Computed values

scheelite-type LiBiF4 was studied in r2SCAN meta-GGA, where its bandgap temperature coefficient dE_g/dT at 300 K equals -1.57 meV/K, its zero-point renormalization of the band gap equals -887 meV, its vibrational correction to the energy gap at 300 K including zero-point motion equals -1136 meV, its E_g(300 K) − E_g(0 K) equals -249 meV and its average electronic dielectric constant equals 2.80.
Na2MnGa2O6 [C2/m] was studied in r2SCAN+U, where its energy above the convex hull equals 2 meV atom⁻¹ and its ρ equals 4.64 g/cm3.